Simulation summary

| crystal | symmetry | system | functional | result | measured |
|---|---|---|---|---|---|
| rhombohedral InSnO<sub>2</sub> | R-3m, No. 166 | - | DFT-r2SCAN | theoretical density 6.98 g cm⁻³; formation energy with respect to competing phases 107 meV atom⁻¹; cohesive energy 4.24 eV atom⁻¹; N(E<sub>F</sub>) 0.12 per eV per atom | - |
| tetragonal Ti<sub>2</sub>CuAs<sub>3</sub> | P-4m2, No. 115 | - | DFT-r2SCAN | intraband plasma frequency 4.07 eV; Fermi velocity v<sub>F</sub> (rms) 4.51 ×10⁵ m/s; ρ·λ 15.4 ×10⁻¹⁶ Ω m²; lowest Drude plasma frequency 2.47 eV; Drude plasma energy (maximum over directions) 4.67 eV; electrical resistivity times electron mean free path (ρ·λ) for transport along the best axis 12.9 ×10⁻¹⁶ Ω m² | - |
| MgZn2Se3 | Cc | (010) surface, ending in MgZnSe2 over Zn2Se2 | DFT-r2SCAN | surface energy σ 0.5 J m⁻² | - |
| FrNb(PO4)2 | C2/m | - | DFT-r2SCAN | V<sub>zz</sub> at the P nucleus -5.35 ×10²¹ V/m²; (V<sub>xx</sub> − V<sub>yy</sub>)/V<sub>zz</sub> at the P site 0.14 | - |
| rutile SnO<sub>2</sub> | - | biaxial ε<sub>∥</sub> = +1.2%, (110) plane | DFT-HSE06 | calculated lowest direct band-gap energy E<sub>dir</sub> 2.603 eV | unstrained SnO2 (P42/mnm): band gap 3.62 eV (300 K) |
| Ag2In2Te3S | C2 | (001) surface | r2SCAN+rVV10 | surface energy σ 0.4 J m⁻² | - |
| ZrSe<sub>3</sub> (001) [P2<sub>1</sub>/m]/CuScO<sub>2</sub> (11-20) [P6<sub>3</sub>/mmc] stack | - | - | r2SCAN+rVV10 with HSE06 band edges | valence band offset of the film with respect to the substrate -0.430 eV; conduction band offset of the film with respect to the substrate -3.14 eV | - |
| orthorhombic Ag<sub>2</sub>Te | P2<sub>1</sub>2<sub>1</sub>2<sub>1</sub>, No. 19 | - | DFT-r2SCAN | interband contribution to ε<sub>2</sub> at 0.5 eV 4.2; interband contribution to ε<sub>2</sub> at 0.75 eV 3.9; interband contribution to ε<sub>2</sub> at 1 eV 3.7; interband contribution to ε<sub>2</sub> at 1.25 eV 4.0; interband contribution to ε<sub>2</sub> at 1.5 eV 5.5; interband contribution to ε<sub>2</sub> at 2 eV 18 | - |
| tetragonal Cd<sub>3</sub>TeSe<sub>2</sub> | I-4m2, No. 119 | - | r2SCAN+rVV10 | V/N 30 Å³ per atom | - |
| tetragonal ordered Si<sub>0.5</sub>Ge<sub>0.5</sub> | P4<sub>3</sub>22, No. 95 | ε_[001] = -1.2%, uniaxial | Tersoff (force field) | elastic strain energy 1.021 meV atom⁻¹; uniaxial stress (tension positive) -1.271 GPa | - |
| tetragonal La<sub>4</sub>TaN<sub>5</sub> | I4, No. 79 | - | DFT-r2SCAN | calculated band gap 0.0 eV | - |
| cubic GePo<sub>3</sub>O<sub>8</sub> | Ia-3, No. 206 | - | DFT-HSE06 | calculated E<sub>g</sub>^dir 4.84 eV; calculated band gap in the presence of spin-orbit coupling 4.02 eV; theoretical density 8.81 g cm⁻³; formation energy with respect to competing phases 47 meV atom⁻¹ | - |